Computed values

Pr₂NiO₄ [Cmce] was studied in r2SCAN, where its Néel temperature excluding 4f moments equals 239 K, its mean-field transition temperature T_MF without 4f moments equals 539 K and its θ_CW without 4f moments equals -495 K.